Simulation summary

HISS run on CuGa3P2Te2 [P-4m2] finished: cell volume = 186.7 Å³, number of formula units Z = 1
PET-OMat-S (machine-learned potential) run on Ta2Co3Ru [R-3m] finished: cell volume (hexagonal axes) = 241.0 Å³, number of formula units Z = 3
DFT (LDA) run on Rb3LuCl6 [R-3] finished: cell volume (hexagonal axes, 30 atoms) = 933.7 Å³
DFT-r2SCAN run on CaNiSn [P4/nmm] finished: cell volume = 134.5 Å³, number of formula units Z = 2, volume per atom = 22.41 Å³